r2SCAN predicts that recoil-free γ-ray resonance absorption by gold-197 in L21 CuAuZn$_2$ has a quadrupole splitting (Au) of 0.00 mm/s.

r2SCAN gives recoil-free γ-ray resonance absorption by gold-197 in Au1 Bi1 Pd1 Pt1 (F$\bar{4}$3m) a quadrupole splitting (Au) of 0.00 mm/s.

r2SCAN predicts that recoil-free γ-ray resonance absorption by gold-197 in Au2 Ni1 Zn1 (Fm$\bar{3}$m) has a quadrupole splitting (Au) of 0.00 mm/s.